With HSE, we obtain for Sn4S6SeTe [R3m] a unit cell volume (hexagonal axes, 36 atoms) of 909.4 Å³ and a volume per atom of 25.26 Å³.
With r²SCAN, we obtain for LuCo2Si2 [I4/mmm] a unit cell volume (10 atoms) of 139.0 Å³.
Calculations on Ba3ScAlO6 [I4mm] with r²SCAN yield a cell volume V of 348.9 Å³ and a number of atoms in the cell of 22.
With HSE, we obtain for CaSr2O3 [P-3m1] a unit cell volume (Z = 1) of 95.87 Å³ and a volume per atom of 15.98 Å³.
With r2SCAN+rVV10, we obtain for PtSr2H2 [I4/mmm] a unit cell volume (Z = 2) of 191.1 Å³.
Calculations on Cu4CaSrO4 [I-4m2] with HSE yield a conventional cell volume of 283.9 Å³ and a number of formula units Z of 2.
With GGA-PBE, we obtain for PbTiSr2O6 [P4/mmm] a unit cell volume (10 atoms) of 139.5 Å³.
Calculations on calcite-type indium(III) borate [R-3c] with r2SCAN+rVV10 yield a cell volume V (hexagonal axes) of 312.1 Å³ and a number of atoms in the cell of 30.
Calculations on YSbO3 [Pnma] with r²SCAN yield a volume of the unit cell of 295.2 Å³ and a number of atoms in the cell of 20.
Calculations on NiPtP4 [P21/c] with r²SCAN yield a volume of the conventional unit cell of 175.4 Å³ and a number of formula units Z of 2.
Calculations on Zn2RhLa3 [P4/mmm] with PET-MAD-S 1.6 (machine-learned potential) yield a unit-cell volume of 148.7 Å³ and a number of atoms in the cell of 6.
Calculations on Mn2Cd2SeTe3 [P3m1] with GGA-PBE yield a volume of the conventional unit cell (8 atoms) of 204.6 Å³.
Calculations on CrSi2P4 [R3m] with r²SCAN yield a volume of the unit cell (hexagonal axes, Z = 3) of 394.6 Å³.
With r²SCAN, we obtain for NpPdCd2O6 [C2/m] a unit-cell volume of 277.0 Å³ and a number of atoms in the cell of 20.
Calculations on Pt3Tl2Se4 [Immm] with r2SCAN+rVV10 yield a unit cell volume of 414.4 Å³ and a number of formula units Z of 2.
Calculations on Ag2In2Te3S [C2] with r²SCAN yield a volume of the unit cell of 502.4 Å³ and a number of formula units Z of 2.
With r2SCAN+D3(BJ), we obtain for AlB3N4 [C2/m] a cell volume V (Z = 4) of 313.2 Å³.
With r2SCAN+rVV10, we obtain for YNiC2 [Amm2] a unit cell volume of 96.08 Å³ and a number of formula units Z of 2.
Calculations on Mn2LaSi2 [I4/mmm] with HSE (remark: doubtful) yield a unit cell volume of 195.4 Å³ and a number of atoms in the cell of 10.
Calculations on HfZnF6 [Fm-3m] with r²SCAN yield a unit-cell volume of 517.1 Å³, a number of formula units Z of 4 and a volume per atom of 16.16 Å³.
Calculations on Lu3N2 [P-3m1] with r²SCAN yield a unit cell volume (5 atoms) of 82.04 Å³.
Calculations on Ca2ThI6 [P3m1] with r2SCAN+rVV10 yield a unit-cell volume (Z = 1) of 347.3 Å³.
Calculations on CaBaPF [P4/nmm] with HSE yield a unit cell volume (8 atoms) of 207.6 Å³ and a volume per atom of 25.95 Å³.
With GGA-PBEsol, we obtain for IrPtMo5Nb [Pmm2] a unit cell volume (8 atoms) of 123.3 Å³.